Computed values

When an As-on-Al antisite defect in ordered In₀.₂₅Al₀.₇₅As in P4̄3m is calculated with r²SCAN with HSE06 band edges, the E(+2/+1) - E_VBM is 0.49 eV, the E_CBM - E(+2/+1) is 1.69 eV, the E(+1/0) - E_VBM is 0.95 eV, the E_CBM - E(+1/0) is 1.22 eV, the E(0/-1) - E_VBM is 2.04 eV and the E_CBM - E(0/-1) is 0.14 eV.
When a vacant O site in Al₂Ca₃Si₃O₁₂ in Ia3̄d is calculated with r²SCAN with HSE06 band edges, the E(+2/+1) - E_VBM is 3.32 eV, the E_CBM - E(+2/+1) is 3.74 eV, the E(+1/0) - E_VBM is 3.58 eV, the E_CBM - E(+1/0) is 3.49 eV, the E(0/-1) - E_VBM is 6.80 eV and the E_CBM - E(0/-1) is 0.26 eV.
When a pair made of a vacant B site and a Be-on-B substitution in c-BAs is calculated with HSE06 (remark: at or just beyond a band edge in HSE06), the E(+1/0) - E_VBM is -0.06 eV and the E_CBM - E(+1/0) is 1.89 eV.
We ran r²SCAN+rVV10 with HSE06 band edges on an O interstitial in Mo₂ZrO₈ in C2/m and found that its E(+1/0) - E_VBM is 1.44 eV, its E_CBM - E(+1/0) is 2.85 eV, its E(0/-2) - E_VBM is 2.63 eV and its E_CBM - E(0/-2) is 1.66 eV.
We ran HSE06 on a N-on-Se substitution in Sn₂InBi₃Se₈ in C2/m (on the 4i (0.34, 0, 0.32) site) and found that its E(0/-1) - E_VBM is 0.00 eV and its E_CBM - E(0/-1) is 0.65 eV.
When Nb on Si's site in Cd2Si2AsP3 in C2 is calculated with DD-RSH-CAM, the E(+1/0) - E_VBM is 0.64 eV, the E_CBM - E(+1/0) is 1.29 eV, the E(0/-1) - E_VBM is 1.49 eV and the E_CBM - E(0/-1) is 0.44 eV.
We ran HSE06 on an Al-on-Sn substitution in LiNbO3-type SnZnO₃ and found that its E(+1/0) - E_VBM is 0.36 eV, its E_CBM - E(+1/0) is 2.78 eV, its E(0/-1) - E_VBM is 0.77 eV and its E_CBM - E(0/-1) is 2.37 eV.
We ran HSE06 on a Hg interstitial in Hg₃Se₂Cl₂ in I2₁3 (remark: further charges may be stable) and found that its E(+2/0) - E_VBM is 2.26 eV and its E_CBM - E(+2/0) is 0.62 eV.
We ran HSE06 on a pair made of a Si-on-La substitution and a F-on-O substitution in A-La₂O₃ (remark: some electrons of F_O–Si_La(-5) may be the host's own; F_O–Si_La(-5) may not be converged; the host may rearrange around F_O–Si_La(-5)) and found that its E(0/-5) - E_VBM is 4.78 eV and its E_CBM - E(0/-5) is 0.53 eV.
When a pair made of a Mg-on-Al substitution and a C-on-N substitution in wurtzite AlN is calculated with PBE0, the E(0/-1) - E_VBM is 1.64 eV and the E(-1/-2) - E_VBM is 3.45 eV.
We ran r²SCAN with HSE06 band edges on a Ca-on-W antisite defect in tetragonal WCaO₄ (remark: further charges may be stable) and found that its E(0/-1) - E_VBM is 2.08 eV, its E_CBM - E(0/-1) is 3.60 eV, its E(-1/-2) - E_VBM is 2.49 eV, its E_CBM - E(-1/-2) is 3.19 eV, its E(-2/-4) - E_VBM is 2.73 eV and its E_CBM - E(-2/-4) is 2.95 eV.
We ran HSE06 on a Li-on-Zn substitution in stannite ZnCu₂GeSe₄ and found that its E(0/-1) - E_VBM is 0.04 eV and its E_CBM - E(0/-1) is 0.88 eV.
We ran DD-RSH-CAM on Se on P's site in FeSi4P4 in P1 (site 1a at 0.16 0.01 0.31) and found that its E(+1/0) - E_VBM is 1.41 eV and its E_CBM - E(+1/0) is 0.04 eV.
When a Ta-on-W substitution in WRb₂O₄ in C2/m is calculated with DD-RSH-CAM (remark: further charges may be stable), the E(+1/-1) - E_VBM is 3.82 eV and the E_CBM - E(+1/-1) is 4.93 eV.
We ran r²SCAN with HSE06 band edges on Mg on Al's site in SrGaAlS4 in P4/nbm (remark: further charges may be stable) and found that its E(0/-1) - E_VBM is 0.95 eV and its E_CBM - E(0/-1) is 2.79 eV.
We ran r²SCAN+rVV10 with HSE06 band edges on an Al interstitial in Al₂InSb₃ in Cc (remark: further charges may be stable) and found that its E(+2/+1) - E_VBM is 0.43 eV, its E_CBM - E(+2/+1) is 1.19 eV, its E(+1/0) - E_VBM is 1.61 eV and its E_CBM - E(+1/0) is 0.01 eV.
We ran r²SCAN with HSE06 band edges on a Mg-on-Ga substitution in Ga₄CdAs₄S in R3m (3a site at (0, 0, 0.6)) and found that its E(0/-1) - E_VBM is 0.04 eV and its E_CBM - E(0/-1) is 1.20 eV.
When a Si-on-Ga substitution in GaPtTa in F4̄3m is calculated with HSE06 (remark: further charges may be stable), the E(+1/0) - E_VBM is 1.63 eV and the E_CBM - E(+1/0) is 0.00 eV.
When the S–vacancy pair in Si-I is calculated with r2SCAN, the E(+1/0) - E_VBM is 0.34 eV and the E(0/-1) - E_VBM is 0.82 eV.
When a Hf-on-Y substitution in orthorhombic YF₃ in Pnma is calculated with HSE06, the E(+1/0) - E_VBM is 7.92 eV, the E_CBM - E(+1/0) is 2.32 eV, the E(-2/-3) - E_VBM is 9.92 eV and the E_CBM - E(-2/-3) is 0.33 eV.
When a Si-on-Ga substitution in Ga₂CaS₄ in Fddd (32h site at (0.12, 0.26, 0.75)) is calculated with DD-RSH-CAM, the E(+1/-1) - E_VBM is 3.76 eV and the E_CBM - E(+1/-1) is 0.93 eV.
When a vacant Ag site in AgLa₃SiSe₇ in P6₃ is calculated with r²SCAN with HSE06 band edges, the E(0/-1) - E_VBM is 0.57 eV and the E_CBM - E(0/-1) is 1.79 eV.
We ran HSE06 on an O interstitial in SnSr₂O₄ in Cmce and found that its E(+2/+1) - E_VBM is 0.16 eV, its E_CBM - E(+2/+1) is 4.44 eV, its E(+1/0) - E_VBM is 0.93 eV, its E_CBM - E(+1/0) is 3.67 eV, its E(0/-2) - E_VBM is 2.97 eV and its E_CBM - E(0/-2) is 1.63 eV.
When a F-on-O substitution in Bi₂TbO₄Br in P4/mmm is calculated with HSE06 (remark: 4f levels left out), the E(+1/0) - E_VBM is 2.27 eV and the E_CBM - E(+1/0) is 0.00 eV.
When Se vacancy in AgGaSeS in I212121 is calculated with r²SCAN with HSE06 band edges, the E(+2/0) - E_VBM is 0.63 eV, the E_CBM - E(+2/0) is 1.23 eV, the E(0/-1) - E_VBM is 1.44 eV, the E_CBM - E(0/-1) is 0.42 eV, the E(-1/-2) - E_VBM is 1.82 eV and the E_CBM - E(-1/-2) is 0.05 eV.
We ran DD-RSH-CAM on a vacant Te site in ordered Mg₀.₅Hg₀.₅Te in I4̄2d and found that its E(+2/0) - E_VBM is 1.07 eV and its E_CBM - E(+2/0) is 0.95 eV.
We ran r²SCAN+rVV10 with HSE06 band edges on a Br-on-S substitution in 2H-GaS and found that its E(+1/0) - E_VBM is 1.68 eV, its E_CBM - E(+1/0) is 0.65 eV, its E(0/-1) - E_VBM is 1.93 eV and its E_CBM - E(0/-1) is 0.40 eV.
When a N-on-O substitution in Ba₃AlB₃O₉ in R3̄ (on the 18f position with (x, y, z) = (0.03, 0.89, 0.13)) is calculated with DD-RSH-CAM, the E(+1/0) - E_VBM is 1.83 eV, the E_CBM - E(+1/0) is 6.44 eV, the E(0/-1) - E_VBM is 4.27 eV and the E_CBM - E(0/-1) is 4.00 eV.
We ran r²SCAN with HSE06 band edges on an Ir-on-In substitution in GaInZnO₄ in R3m and found that its E(+3/+2) - E_VBM is 0.40 eV, its E_CBM - E(+3/+2) is 2.61 eV, its E(+2/+1) - E_VBM is 1.04 eV, its E_CBM - E(+2/+1) is 1.97 eV, its E(+1/0) - E_VBM is 1.94 eV and its E_CBM - E(+1/0) is 1.07 eV.
When a vacant Hf site in Ti₂HfCaO₇ in P1̄ (on the 2i (0.25, 1.0, 0.48) site) is calculated with r²SCAN with HSE06 band edges, the E(+1/0) - E_VBM is 1.52 eV, the E_CBM - E(+1/0) is 3.11 eV, the E(0/-4) - E_VBM is 1.99 eV and the E_CBM - E(0/-4) is 2.64 eV.
We ran HSE06 on a vacant O site in ZnYPO in R3̄m (remark: further charges may be stable) and found that its E(+2/+1) - E_VBM is 0.36 eV, its E_CBM - E(+2/+1) is 1.68 eV, its E(+1/0) - E_VBM is 0.95 eV and its E_CBM - E(+1/0) is 1.09 eV.
When a Ge-on-B substitution in PbB₄O₇ in Pmn2₁ (site 4b, x/a = 0.12, y/b = 0.67, z/c = 0.49) is calculated with HSE06, the E(+1/-1) - E_VBM is 4.04 eV, the E_CBM - E(+1/-1) is 1.59 eV, the E(-1/-3) - E_VBM is 5.51 eV and the E_CBM - E(-1/-3) is 0.12 eV.